First-principles data

At the HSE06 + spin-orbit coupling level, holes in ordered Ge0.125Si0.875 [P-43m] shows a highest power factor over relaxation time (300 K) of 14 ×10¹⁰ W/(m K² s), a highest power factor over relaxation time (600 K) of 41 ×10¹⁰ W/(m K² s) and a highest power factor over relaxation time (900 K) of 73 ×10¹⁰ W/(m K² s). At the r²SCAN+rVV10 level, the 2D heterostructure PbI2/In2Se3-tet shows a binding energy of 9.61 meV/Å², a spacing of 3.65 Å and an interface dipole of -0.0486 eV. According to r²SCAN + spin-orbit coupling, holes in Pb2TmSbO6 [R-3] has a highest power factor over relaxation time (300 K) of 18 ×10¹⁰ W/(m K² s), a highest power factor over relaxation time (600 K) of 40 ×10¹⁰ W/(m K² s) and a highest power factor over relaxation time (900 K) of 53 ×10¹⁰ W/(m K² s). According to a learned potential, non-crystalline SiScON (26.3 at.% Si, 10.7 at.% Sc, 51.7 at.% O and 11.3 at.% N) has a density of 2.790 g/cm³, a number density of 76.175 atoms/nm³ and a mean coordination of the cations of 4.462. According to PBEsol with the coupling to phonons, LiRu2Si [Fm-3m] has a Sommerfeld coefficient γ of 14.32 mJ/(mol K²). At the r²SCAN+rVV10 level, an Ag (111)/Zn3P2 (101) junction, lattice match 3 shows a shortest distance across of 2.58 Å and an interface dipole of 0.212 eV. At the r2SCAN level, Sc2HfPd3 [Cmmm] shows an electrons per atom (filled shells, Sc 3d) of 1.7, a band centre from the Fermi level (filled shells, Sc 3d) of -2.32 eV, an electrons per atom (filled shells, Hf 5d) of 2.9, a band centre from the Fermi level (filled shells, Hf 5d) of -2.97 eV, an electrons per atom (filled shells, Pd 4d) of 9.2 and a band centre from the Fermi level (filled shells, Pd 4d) of -3.84 eV. At the r2SCAN level, GdAg2 [I4/mmm] shows a permittivity at 633 nm (ε1) of -0.04 and a permittivity at 633 nm (ε2) of 18. At the r²SCAN + spin-orbit coupling level, n-type carriers in Bi(SO4)F [C2/m] shows a Seebeck coefficient at 600 K (doping 1e+18 per cm³) of -669 μV/K, a Seebeck coefficient at 600 K (doping 1e+19 per cm³) of -471 μV/K, a Seebeck coefficient at 600 K (doping 1e+20 per cm³) of -277 μV/K and a Seebeck coefficient at 600 K (doping 1e+21 per cm³) of -111 μV/K. At the r2SCAN level, PbSe [P63/mmc] (remark: doubtful: differences from other cells or methods may come from unequal k-meshes, smearings or other settings) shows a lowest optical phonon at the zone centre (negative if imaginary) of -45.92 cm⁻¹. According to WC, the (110) surface of MnFeAl2 [Fm-3m] (8.2 Å film) (remark: doubtful: it includes the strain energy of another functional's geometry) has a surface energy of 1.94 J/m2. According to r2SCAN, HfFe4As2 [P4_2/mnm] has a states at the Fermi level of 0.59 per eV per atom.